Compound  Space group  Case  Method  Remark  Result
YPtAl2  Cmcm  -  r²SCAN  -  resistivity times mean free path along worst axis 29.3 ×10⁻¹⁶ Ω m²
YTe3  Cmcm  -  r2SCAN+rVV10  -  permittivity at 633 nm (ε1) -2.8; permittivity at 633 nm (ε2) 2.6
GeSi7C8  P63mc  (20-23) surface  r²SCAN  may be polar  surface energy 3.4 J/m2
Tb3ONSe2  C2/m  Mg-for-Tb substitution, site 4i at 0.19 0 0.68  HSE06  further charges may be stable; 4f levels left out  transition level above valence band (0/-1) 0.42 eV; transition level below conduction band (0/-1) 2.51 eV